First-principles data

Compound	Symmetry	Functional	Remark	Bulk modulus divided by modulus of rigidity	Speed of longitudinal sound waves [km s⁻¹]	Shear-wave speed cs [km s⁻¹]	Average sound velocity [km s⁻¹]	θ_Debye [K]	Minimum lattice thermal conductivity κ_min [W/(m K)]
Ni-Pd-Cu compound Ni4PdCu	C2/m	DFT-r2SCAN	metallic, and in good metals electrons carry most of the heat	2.58	5.51	2.79	3.12	412	1.2
Mg-Nb-Ni compound Mg2NbNi9	P4/mmm	DFT-r2SCAN	metallic, and in good metals electrons carry most of the heat	1.93	6.08	3.37	3.75	490	1.4
YRhGa3Ge (yttrium rhodium gallium germanide)	I4mm	DFT-r2SCAN	metallic, and in good metals electrons carry most of the heat	2.16	4.67	2.50	2.79	315	0.77
Gd2InGe2	P4/mbm	DFT-r2SCAN	metallic, and in good metals electrons carry most of the heat	1.85	3.82	2.14	2.38	248	0.55
Fe-Co-Ga compound FeCoGa2	P4/mmm	DFT-r2SCAN	metallic, and in good metals electrons carry most of the heat	1.93	5.39	2.98	3.32	429	1.2
NiZrSnS3 (nickel zirconium tin sulfide)	Cmcm	r2SCAN+rVV10	-	1.44	3.90	2.34	2.59	286	0.66
Y-Mg-In compound YMg2In3	Cmmm	DFT-r2SCAN	metallic, and in good metals electrons carry most of the heat	1.52	4.29	2.54	2.81	292	0.63
ordered Sr0.75Ca0.25Se	P4/mmm	r2SCAN+rVV10	-	1.50	4.55	2.70	2.99	289	0.58